DFT results

Formula  Symmetry  Theory  Lattice parameter a [angstrom]  c-axis lattice parameter [angstrom]
AuCu₅  P-62m, #189  DFT-r2SCAN  4.524  4.251